DFT results

Zr-Au compound Zr2Au in I4/mmm, #139 / r²SCAN / convex hull distance ΔE_hull: 0.0 meV/atom / energy of cohesion: 5.39 eV atom⁻¹ / N(E_F): 0.42 per eV per atom / bare electronic specific heat coefficient γ: 2.94 mJ/(mol K²) / crystal density: 9.93 g/cm³ / ΔE_f with SOC: -0.471 eV atom⁻¹
barium calcium selenide (Ba2CaSe3) in P-3m1, #164 / r2SCAN+rVV10 / isochoric heat capacity C_V at T = 50 K: 69.0 J/(mol K) / isochoric heat capacity C_V at T = 100 K: 118.8 J/(mol K) / isochoric heat capacity C_V at T = 200 K: 141.0 J/(mol K) / isochoric heat capacity C_V at T = 298 K: 145.8 J/(mol K) / isochoric heat capacity C_V at T = 600 K: 148.8 J/(mol K) / isochoric heat capacity C_V at T = 1000 K: 149.4 J/(mol K)
melt-quenched amorphous Cu-Zr-Zn-Si (27 at.% Zr, 26 at.% Zn and 16 at.% Si, balance Cu) / r²SCAN (remark: a learned potential made the glass; some cells are partly ordered) / phonon contribution to the entropy at 300 K: 4.05 k_B per atom / zero-point energy: 32.3 meV/atom
La-Ag-Al compound LaAgAl in P-62m, #189 / r²SCAN / convex hull distance ΔE_hull: 44 meV/atom / energy of cohesion: 3.86 eV atom⁻¹ / N(E_F): 0.65 per eV per atom / bare electronic specific heat coefficient γ: 4.62 mJ/(mol K²) / crystal density: 6.37 g/cm³
Cd4OF6 in P42/nmc, #137 / r2SCAN, harmonic / r2SCAN ratio of the top to the bottom of the first phonon gap (1 if gapless): 1.09 / r2SCAN zero-point vibrational energy: 42.5 meV/atom / lattice vibrational entropy (r2SCAN, T = 298 K): 308 J/(mol K)
potassium copper plutonium oxide (K4CuPu3O12) in Im-3m, #229 / r²SCAN / convex hull distance ΔE_hull: 73 meV/atom / energy of cohesion: 4.88 eV atom⁻¹ / N(E_F): 0.18 per eV per atom / bare electronic specific heat coefficient γ: 8.6 mJ/(mol K²) / crystal density: 6.40 g/cm³ / ΔE_f with SOC: -2.399 eV atom⁻¹
Cs5Nb2S4Br9 in Immm / r2SCAN+rVV10 / isochoric heat capacity C_V at T = 50 K: 250 J/(mol K) / isochoric heat capacity C_V at T = 100 K: 370 J/(mol K) / isochoric heat capacity C_V at T = 200 K: 448 J/(mol K) / isochoric heat capacity C_V at T = 298 K: 472 J/(mol K) / isochoric heat capacity C_V at T = 600 K: 492 J/(mol K) / isochoric heat capacity C_V at T = 1000 K: 496 J/(mol K)
gallium vanadium oxide (Ga4V2O9) in P-3c1, #165 / r2SCAN+U / vib. entropy (50 K): 9 J/(mol K) / vib. entropy (100 K): 46 J/(mol K) / vib. entropy (200 K): 153 J/(mol K) / vib. entropy (298 K): 252 J/(mol K) / vib. entropy (600 K): 476 J/(mol K) / vib. entropy (1000 K): 657 J/(mol K)
Co-Cu-Al compound Co3CuAl4 in P2/m, #10 / PBEsol+DMFT / electronic heat capacity coefficient: 15.376 mJ/(mol K²)
thulium scandium rhodium telluride (TmScRh2Te2) in P21/m, #11 / r2SCAN+rVV10, harmonic / maximum phonon energy ħω_max (r²SCAN): 227 cm-1 / lattice vibrational entropy (r2SCAN, T = 298 K): 239.4 J/(mol K) / largest imaginary phonon frequency (r2SCAN, given as negative, 0 if none): 0 cm-1 / RMS displacement of Te along one axis at 0 K (r2SCAN): 0.0359 Å / average vibrational frequency of Te (r2SCAN): 137 cm-1 / Te-sublattice mean force constant at the r2SCAN level: 169 N/m
yttrium arsenate (YAsO4) in P21/c, #14 / r2SCAN, quasi-harmonic to first order, at constant pressure, with the electrons' part, if any / C_P (r²SCAN, T = 300 K): 110.4 J/(mol K) [observed: YAsO4 (I41/amd): heat capacity 120.75 J/(mol K) (single crystal, 298.15 K)]
La-Fe compound La2Fe3 in P-3m1, #164 / r2SCAN+rVV10 / convex hull distance ΔE_hull: 162 meV/atom / energy of cohesion: 4.48 eV atom⁻¹ / N(E_F): 0.93 per eV per atom / bare electronic specific heat coefficient γ: 10.95 mJ/(mol K²) / crystal density: 6.48 g/cm³